Simulation summary

We ran HSE06 on Ag3InF7 [Cm] and found that its largest absolute integrated magnetization in any Ag atomic sphere is 0.33 μB and its largest absolute integrated magnetization in any F atomic sphere is 0.14 μB.
When KTlWF6 [P-31c] is calculated with HSE06, the largest absolute integrated magnetization in any W atomic sphere is 0.95 μB.
We ran HSE06 on Li4MnSbO6 [C2] and found that its largest absolute integrated magnetization in any Mn atomic sphere is 3.33 μB.
We ran HSE06 on Na4ReO5 [P-1] and found that its largest absolute integrated magnetization in any Re atomic sphere is 0.42 μB and its largest absolute integrated magnetization in any O atomic sphere is 0.10 μB.
We ran HSE06 on TlInUCl6 [P-31c] and found that its largest absolute integrated magnetization in any U atomic sphere is 1.88 μB.
We ran HSE06 on Tl2Mn2Cl7 [C2/m] and found that its largest absolute integrated magnetization in any Mn atomic sphere is 4.09 μB.
We ran HSE06 on KRuCl4 [P-1] and found that its largest absolute integrated magnetization in any Ru atomic sphere is 0.74 μB.
We ran HSE06 on Ag3SnCl8 [C222] and found that its largest absolute integrated magnetization in any Cl atomic sphere is 0.15 μB and its largest absolute integrated magnetization in any Ag atomic sphere is 0.14 μB.
When KCaFeBr5 [C2/c] is calculated with HSE06, the largest absolute integrated magnetization in any Fe atomic sphere is 3.56 μB.
We ran HSE06 on ScNiRhSn [F-43m] and found that its largest absolute integrated magnetization in any Ni atomic sphere is 0.83 μB.
We ran HSE06 on Mn5SnO8 [I-4m2] and found that its largest absolute integrated magnetization in any Mn atomic sphere is 3.97 μB.
When CdSnVF6 [P-31c] is calculated with HSE06, the largest absolute integrated magnetization in any V atomic sphere is 2.29 μB.
We ran HSE06 on NiIBr [P63mc] and found that its largest absolute integrated magnetization in any Ni atomic sphere is 1.59 μB, its largest absolute integrated magnetization in any I atomic sphere is 0.17 μB and its largest absolute integrated magnetization in any Br atomic sphere is 0.13 μB.
We ran HSE06 on BaCa2MnCl8 [P2/m] and found that its largest absolute integrated magnetization in any Mn atomic sphere is 4.51 μB.
When Na2Li2NiF6 [P-31m] is calculated with HSE06, the largest absolute integrated magnetization in any Ni atomic sphere is 1.77 μB.
When SrMn(AsO4)2 [C2/m] is calculated with HSE06, the largest absolute integrated magnetization in any Mn atomic sphere is 2.59 μB.
When CaCu3MnRu3O12 [R-3] is calculated with HSE06, the largest absolute integrated magnetization in any Mn atomic sphere is 3.50 μB, the largest absolute integrated magnetization in any Ru atomic sphere is 1.44 μB and the largest absolute integrated magnetization in any Cu atomic sphere is 0.68 μB.
When V3WS6 [P6322] is calculated with HSE06, the largest absolute integrated magnetization in any V atomic sphere is 1.45 μB and the largest absolute integrated magnetization in any W atomic sphere is 0.54 μB.
When Cr4OF11 [P-1] is calculated with HSE06, the largest absolute integrated magnetization in any Cr atomic sphere is 2.44 μB and the largest absolute integrated magnetization in any O atomic sphere is 0.48 μB.
We ran HSE06 on Sr3CoTaO7 [Fmm2] and found that its largest absolute integrated magnetization in any Co atomic sphere is 3.02 μB and its largest absolute integrated magnetization in any O atomic sphere is 0.16 μB.
When CsCuAuS2 [Cmme] is calculated with HSE06, the largest absolute integrated magnetization in any Cu atomic sphere is 0.32 μB and the largest absolute integrated magnetization in any S atomic sphere is 0.16 μB.
When Mg3Mn4O7 [Immm] is calculated with HSE06, the largest absolute integrated magnetization in any Mn atomic sphere is 4.21 μB.
We ran HSE06 on Sr2ScZrO6 [C2/m] and found that its largest absolute integrated magnetization in any O atomic sphere is 0.23 μB.
We ran HSE06 on Ca2TaWO6 [P21/c] and found that its largest absolute integrated magnetization in any W atomic sphere is 1.37 μB.